DFT results

Hf₃Co₈Ga (R3m) by r2SCAN -> normalized volume derivative of the magnetic moment, (V/M)(dM/dV) 1.50, B 178 GPa
Pd₉AuIn₂ (P4/mmm) by r2SCAN (remark: metallic, and in good metals electrons carry most of the heat) -> ratio of bulk modulus to shear modulus 4.21, speed of sound (longitudinal) 4.25 km s⁻¹, transverse elastic wave velocity vt 1.81 km s⁻¹, mean sound velocity vm 2.04 km s⁻¹, Debye characteristic temperature 242 K, minimum lattice thermal conductivity 0.69 W/(m·K)
19H-SiC by HSE06 -> high-frequency dielectric constant ε∞ 6.46, real part of the refractive index 2.54, birefringence 0.042, sub-bandgap reflectance 0.189, electronic polarisability 3.18 Å³ per formula unit [experimental value: SiC (moissanite, P63mc): refractive index 2.69 (single crystal), size of the birefringence 0.043 (synthetic); SiC (phase not stated): electronic permittivity 6.52 (300 K)]
MnFe₂Pd₉ (P4/mmm) by r2SCAN -> normalized volume derivative of the magnetic moment, (V/M)(dM/dV) 0.09, B 179 GPa